At the SOGGA level, AgCuCdGeSeS3 (No. 1) shows an atomic volume of 21.3 Å^3/atom.
At the DFT (r2SCAN) level, Ca6AgIn2 (P-3m1) shows a net magnetic moment μ of 0.10 μB per atom.